Calculated properties

formula; space group; case; theory; result
film of rhombohedral CaCN2 (11-20) on trigonal CaMg2N2 (0001); -; -; r²SCAN+rVV10 with HSE06 band edges; "valence band offset ΔE_v (positive if lower in CaMg2N2) -1.60 eV; conduction band offset ΔE_c (positive if lower in CaMg2N2) -0.0517 eV"
LaPdCd2; Cmcm; -; r2SCAN; E_f -0.64 eV atom⁻¹
Ga2LaP3; P3m1; -; r²SCAN+rVV10; total magnetic moment per atom 0.01 μB/atom
HfSn2Se4; Pbam; (120) surface; r²SCAN+rVV10; γ_surf 0.22 J/m²
RbBaSiO4H; P2_1; -; r2SCAN; "EFG tensor eigenvalue V_zz for Si 4.02 ×10²¹ V/m²; Si quadrupolar asymmetry parameter η_Q 0.29"
Ag4C2S3O3; Pm; -; PBEsol; CBM effective mass 0.87 m₀
Sr2Ti2As2OF2; I4/mmm; -; r2SCAN; "phonon free energy F_ph(50 K) 40 meV per atom; phonon free energy F_ph(100 K) 37 meV per atom; phonon free energy F_ph(200 K) 22 meV per atom; phonon free energy F_ph(298 K) -3 meV per atom; phonon free energy F_ph(600 K) -122 meV per atom; phonon free energy F_ph(1000 K) -338 meV per atom"
Ag2PdMg4; R-3m; -; r2SCAN; V/N 19.1 Å³ per atom